Ag3Fe [Pm-3m, #221] by PBEsol (remark: not the ground state; doubtful) → alloy formation energy referenced to the Fm-3m phases of silver and iron 376.6 meV atom⁻¹